With r2SCAN-L, we obtain for MgYCo2Cu2 (Imm2) a volume of the conventional unit cell (Z = 2) of 177.9 Å³.